Calculated properties

CdMgZn2S3Se (Cm); DFT (r2SCAN); volume of the conventional unit cell (16 atoms) 359.4 Å³
ScVAs2Te2 (Imm2); DFT (r2SCAN); volume of the conventional unit cell 261.2 Å³; number of atoms in the cell 12
lithium thallium vanadium oxide (Li2TlVO4) (I-42m); r2SCAN+rVV10; volume of the conventional unit cell (16 atoms) 207.4 Å³; volume per atom 12.96 Å³
actinium niobium oxide (AcNb3O9) (P212121); DFT (r2SCAN); volume of the conventional unit cell 649.5 Å³; number of atoms in the cell 52
magnesium tungsten nitride (MgWN2) (P63/mmc); DFT (r2SCAN); volume of the conventional unit cell (Z = 2) 77.44 Å³
La2SbO2 (I4/mmm); SevenNet-l3i5 (machine-learned potential); volume of the conventional unit cell 231.6 Å³; number of atoms in the cell 10
zinc oxide (ZnO) (R3m); DFT (r2SCAN); volume of the conventional unit cell (hexagonal axes, 18 atoms) 212.5 Å³; volume per atom 11.80 Å³
SrCd2Bi2 (P-3m1); DFT-PBEsol; volume of the conventional unit cell 157.8 Å³; number of formula units Z 1
Mg5Rh3Sb (Fmm2); DFT (r2SCAN); volume of the conventional unit cell 631.8 Å³; number of atoms in the cell 36
C3Si2 (Imm2); DFT-PBEsol; volume of the conventional unit cell (Z = 4) 189.0 Å³
Li4Ag2F11 (P-1); DFT (r2SCAN); volume of the conventional unit cell 202.0 Å³; number of formula units Z 1
AlB3N2As2 (P3m1); SevenNet-0 (machine-learned potential); volume of the conventional unit cell 88.88 Å³; number of atoms in the cell 8